DFT results

Within r²SCAN, Mg14CrAl (Amm2) is found to have a cell volume per atom of 21.5 A^3/atom. Within r2SCAN+rVV10, Zr2NbSe6 (C2/m) is found to have a shear modulus of 18.3 GPa, a Young modulus of 47.0 GPa, a Poisson's ratio ν of 0.28, a calculated density of 5.55 g cm⁻³, a bulk modulus B of 30.2 GPa and a universal anisotropic index of 8.7.